We ran r2SCAN on Cu₃B₂P₂O₉(HPO₄)(OH)₂ (Cc) and found that its ∂E_g/∂p is -4.1 meV/GPa, its calculated slope of E_g versus the natural logarithm of volume is 0.41 eV, its volume scaling exponent of the magnetic moment is 0.00 and its incompressibility K is 99.4 GPa.
We ran PET-OMAD-S (machine-learned potential) on Zr2ScFe2Cu (I4mm) (+3.6% biaxial strain in the (110) plane) and found that its E(ε) − E(0) is 27.52 meV/atom and its mean biaxial stress (tension positive) is 7.650 GPa.
When Sc₂Co₂₁B₆ (Fm-3m) is calculated with r2SCAN, the N(E_F) is 0.85 per eV per atom.
We ran r2SCAN on RhSiTe (P2₁/c) and found that its modulus of elasticity in shear is 79.0 GPa, its Young modulus is 196 GPa, its Poisson's ratio is 0.24, its volumetric mass density is 7.43 g/cm³, its incompressibility K is 124 GPa and its universal anisotropy factor A_U is 0.47.